DFT results

formula & space group & case & functional & remark & result & experimental value \\
\hline
NiCr2V3(PO4)6 & P1 & - & HSE06 hybrid DFT & - & size of the largest magnetic moment inside any chromium atomic sphere 2.55 μ_B; size of the largest magnetic moment inside any nickel atomic sphere 1.73 μ_B; size of the largest magnetic moment inside any vanadium atomic sphere 1.49 μ_B & - \\
CaMnN3 & Cmcm & - & r2SCAN meta-GGA & - & (ρλ)_max (worst transport axis) 147 ×10⁻¹⁶ Ω m² & - \\
zinc(II) selenide & R3m & - & DFT (PBEsol) & doubtful & relative permittivity εr (electronic contribution, averaged over directions) 7.377; static refractive index n(0) averaged over directions 2.716 & ZnSe (F-43m): electronic permittivity = 5.7, refractive index = 2.61 (at 600 nm, CVD material) \\
ZrS2 & I4/m & - & HSE06 hybrid DFT & - & theoretical E_gap 1.97 eV & ZrS2 (1T, P-3m1): band gap = 1.68 eV \\
Mn2NiPd9 & P4/mmm & - & r2SCAN meta-GGA & - & cohesive energy Ec 4.23 eV/atom; mass per unit volume 10.69 g/cm^3 & - \\
Ca2Pd2Bi & Immm & - & r2SCAN meta-GGA & - & CIELAB lightness L* 77; CIELAB a* -2; CIE b* 8; C* 8 & - \\
C19H13BrO3S & P-1 & Cl substitutional on O, crystallographic site 2i, (x, y, z) = (0.25, 0.84, 0.4) & r2SCAN+rVV10 with HSE06 band edges & - & unpaired electron number in the q = +1 state 0.00; unpaired electron number in the q = 0 state 1; unpaired electron number in the q = -1 state 0.00 & - \\
ScCo2Sn & Fm-3m & - & r2SCAN meta-GGA & - & formation energy per atom -0.36 eV/atom & - \\
Ti4NiZn3 & P4/mmm & - & r2SCAN meta-GGA & - & Drude plasma frequency 2.58 eV; root mean square (RMS) electron velocity on the Fermi surface 3.16 ×10⁵ m/s; λ × ρ0 24.5 ×10⁻¹⁶ Ω m²; minimum plasma frequency 0.92 eV; ωp,max 3.09 eV; best-axis ρλ 17.3 ×10⁻¹⁶ Ω m² & - \\
SrCa(SO4)2 & P-3m1 & - & HSE06 hybrid DFT & - & theoretical E_gap 7.15 eV & - \\
Cs2RbAg2F7 & I4/mmm & - & r2SCAN meta-GGA & - & per-atom electron population of the occupied Cs(5p) states 5.9; EF-referenced center of mass of the occupied Cs 5p partial DOS -6.90 eV; per-atom electron population of the occupied Rb(4p) states 6.0; EF-referenced center of mass of the occupied Rb 4p partial DOS -9.14 eV; per-atom electron population of the occupied Ag(4d) states 9.4; EF-referenced center of mass of the occupied Ag 4d partial DOS -2.83 eV & - \\
TaRhNi2 & P4/mmm & - & N12-SX & - & average DOS within approximately ±0.2 eV of the Fermi level 0.128 states/eV per atom & - \\
alpha-gallium(III) nitride & - & Cd substitutional on Ga neighboring a Sn substitutional on Ga & r2SCAN meta-GGA & - & (0/+1) defect level above the top of the valence band -0.10 eV & - \\
Sc3CF3 & R-3 & - & r2SCAN+rVV10 & - & CIELAB lightness L* 56; CIELAB a* -9; CIE b* -7; C* 11 & - \\
CaIn2TiO6 & R3 & under 9 GPa & DFT (PBEsol) & - & softest optical mode frequency at q = 0 (negative if unstable) 132.3 cm⁻¹; relative permittivity εr (electronic contribution, averaged over directions) 4.990; static refractive index n(0) averaged over directions 2.234; optical birefringence (extraordinary minus ordinary) -0.100 & - \\
Ca4RuN4 & P-1 & - & HSE06 hybrid DFT & - & theoretical E_gap 0.89 eV & - \\
AuAsSe & Pca21 & - & r2SCAN+rVV10 & - & average Bader charge of Au -0.08 e; average Bader charge of As 0.34 e; average Bader charge of Se -0.26 e & - \\
beryllia & P42/mnm & +1% uniaxial deformation along [001] & HSE06+BSE & - & binding energy of the lowest zero-momentum exciton 0.735 eV; refractive index n at 589 nm with electron-hole interaction 1.755 & unstrained BeO (hexagonal, P63mc): refractive index = 1.72 (at 589 nm); unstrained BeO (wurtzite, P63mc): exciton binding energy = 175 meV, or 0.175 eV \\
AcCrTeO6 & P312 & - & r2SCAN+U & - & theoretical E_gap 2.84 eV & - \\
Fe2CoZn & P4/mmm & - & r2SCAN meta-GGA & - & Drude plasma frequency 5.02 eV; root mean square (RMS) electron velocity on the Fermi surface 5.19 ×10⁵ m/s; λ × ρ0 11.7 ×10⁻¹⁶ Ω m²; minimum plasma frequency 4.72 eV; ωp,max 5.16 eV; best-axis ρλ 10.3 ×10⁻¹⁶ Ω m² & - \\
Fe2Ni3Ir2 & C2/m & 193Ir Mössbauer spectroscopy & r2SCAN meta-GGA & - & Ir Mössbauer isomer shift with respect to iridium metal 0.72 mm/s & - \\
VO2 & C2/m & - & r2SCAN+U & - & vibrational Helmholtz free energy at 50 K 76 meV/atom; vibrational Helmholtz free energy at 100 K 76 meV/atom; vibrational Helmholtz free energy at 200 K 70 meV/atom; vibrational Helmholtz free energy at 298 K 57 meV/atom; vibrational Helmholtz free energy at 600 K -15 meV/atom; vibrational Helmholtz free energy at 1000 K -166 meV/atom & - \\
BaSr3Te4 & Pm-3m & - & r2SCAN+rVV10 & - & theoretical minimum vertical band gap in the presence of SOC 1.75 eV & - \\
SrZnSbF & P4/nmm & (101)-oriented surface, outermost layer Sr, subsurface ZnF & r2SCAN meta-GGA & - & surface relaxation Δz of the outer Sr atoms (relative to the slab center, outward positive) -0.35 angstrom & - \\